Calculated properties

| Formula | Symmetry | Theory | Result |
|---|---|---|---|
| BaO<sub>6</sub>PbZr<sub>2</sub> | P4/mmm, No. 123 | WC | cell volume V (10 atoms) 144.5 Å³ |
| Ag2TlGaSSe3 | P1 | HSE06 hybrid DFT | cell volume V 210.1 Å³; number of formula units Z 1 |
| La2O2Te | P-3m1 | TM | volume of the unit cell (Z = 1) 111.3 Å³ |
| AgCuF<sub>6</sub> | R-3, No. 148 | r2SCAN meta-GGA | unit cell volume (hexagonal axes, Z = 3) 299.2 Å³ |
| AsCNb<sub>2</sub> MAX phase | - | PBE0 | cell volume 112.8 Å³; number of atoms in the cell 8; volume per atom 14.10 Å³ |
| NOPTh<sub>2</sub> | P3m1, No. 156 | r2SCAN+rVV10 | cell volume (Z = 1) 95.95 Å³ |
| CaLiN | P4<sub>2</sub>/mmc, No. 131 | r2SCAN meta-GGA | conventional cell volume 91.74 Å³; number of atoms in the cell 6; volume per atom 15.29 Å³ |
| Al<sub>2</sub>Eu<sub>2</sub>Ge<sub>4</sub>Sr | C2/m, No. 12 | r2SCAN meta-GGA | unit cell volume 421.7 Å³; number of formula units Z 2; volume per atom 23.43 Å³ |
| CuZnSTe | R3m | DFT (PBEsol) | conventional cell volume (hexagonal axes) 258.6 Å³; number of formula units Z 3 |
| S<sub>5</sub>Sc<sub>3</sub>Tl | P2<sub>1</sub>/m, No. 11 | r2SCAN meta-GGA | cell volume 416.2 Å³; number of atoms in the cell 18 |
| BaGa<sub>2</sub>In<sub>2</sub>O<sub>10</sub>Sr<sub>3</sub> | P1, No. 1 | MACE-MPA-0 (machine-learned potential) | unit-cell volume 278.9 Å³; number of atoms in the cell 18 |
| Al<sub>2</sub>NiPt | I4/mmm, No. 139 | DFT (PBEsol) | volume of the conventional unit cell (Z = 4) 210.7 Å³ |
| NaPdZn | Pmmm | r2SCAN meta-GGA | volume of the conventional unit cell 1630 Å³; number of atoms in the cell 75; volume per atom 21.74 Å³ |
| As8Te9 | R-3m | PBE+D3(BJ) | conventional cell volume (hexagonal axes) 1332 Å³; number of formula units Z 3; volume per atom 26.11 Å³ |
| LaO<sub>4</sub>V | I4<sub>1</sub>/a, No. 88 | r2SCAN meta-GGA | unit cell volume (24 atoms) 323.0 Å³ |
| La<sub>5</sub>O<sub>9</sub>Y | R3, No. 146 | WC | unit cell volume (hexagonal axes) 703.8 Å³; number of atoms in the cell 45 |